Simulation summary

Al1 Sb2 Tl1 [P$\bar{4}$m2] by revPBE → unit cell volume (Z = 1) 139.5 Å³